Cu2MnO5 (C2/m) | r2SCAN+U | largest spin moment within a sphere 0.84 μB
Ba3SrMg2Si4O14 (Cm), electrons | r2SCAN+SOC | Seebeck coefficient at 600 K (doping 1e+18 per cm³) -488 μV/K | Seebeck coefficient at 600 K (doping 1e+19 per cm³) -292 μV/K | Seebeck coefficient at 600 K (doping 1e+20 per cm³) -120 μV/K
Zr4TaGa3 (I4/mcm) | r²SCAN | mean Bader basin volume (Zr) 16.8 Å³ | mean Bader basin volume (Ta) 19.7 Å³ | mean Bader basin volume (Ga) 22.5 Å³
Sr3Zn4Ga2 (C2/m) | r²SCAN | electrons per atom (filled shells, Zn 3d) 10 | band centre from the Fermi level (filled shells, Zn 3d) -7.54 eV | electrons per atom (filled shells, Ga 4s) 1.6 | band centre from the Fermi level (filled shells, Ga 4s) -6.34 eV | electrons per atom (filled shells, Ga 4p) 3.6 | band centre from the Fermi level (filled shells, Ga 4p) -2.28 eV